## Mo3Nb3CN5 (space group P4mm, No. 99)
PBEsol results
conventional cell volume (12 atoms): 122.5 Å³

## Rb2NaSbCl6 (space group Fm-3m, No. 225)
PET-MAD-S 1.6 (machine-learned potential) results
conventional cell volume (40 atoms): 1216 Å³